formula  symmetry  method  result  experiment
stannite CuZn2InS4  I-42m  HSE  calculated E$_g$ (direct) 2.05 eV; density ρ 4.38 g cm⁻³; E$_{compound}$ − E$_{competing}$ phases 3 meV atom⁻¹  -
manganese trichloride  No. 12  r2SCAN+U+rVV10  calculated E$_g$ (direct) 1.07 eV  -
K2AgInP2  Ibam  HSE  calculated E$_g$ (direct) 2.19 eV  -
NaSb(PO4)2  C2/m  HSE  calculated E$_g$ (direct) 4.73 eV  -
NaSr$_2$IO$_6$  No. 14  HSE  calculated E$_g$ (direct) 4.84 eV  -
CsRbAu2O2  Immm  HSE  calculated E$_g$ (direct) 2.66 eV  -
CaCoF$_6$  No. 148  r2SCAN+U  calculated E$_g$ (direct) 2.21 eV  -
BiTeI  F-43m  HSE  calculated E$_g$ (direct) 2.35 eV  BiTeI (P-3m1): band gap 0.38 eV
K2RbAs  Fm-3m, #225  HSE  calculated E$_g$ (direct) 1.48 eV  -
sodium rhenate(VII)  No. 141  r²SCAN  calculated E$_g$ (direct) 4.53 eV  -
NaNiH$_3$  No. 221  r²SCAN  calculated E$_g$ (direct) 1.55 eV  -
SrTa2O2Cl8  P4/nnc  HSE  calculated E$_g$ (direct) 4.09 eV; calculated band-gap energy (incl. SOC) 3.92 eV  -
CsKHgTe$_2$  No. 119  HSE  calculated E$_g$ (direct) 0.59 eV  -
ScTeBr  Pmmn  HSE  calculated E$_g$ (direct) 1.36 eV  -
Na$_2$MnTeO$_6$  No. 163  r2SCAN+U  calculated E$_g$ (direct) 3.07 eV  -
Ca$_4$Mn$_3$O$_8$  No. 22  r2SCAN+U  calculated E$_g$ (direct) 1.42 eV  -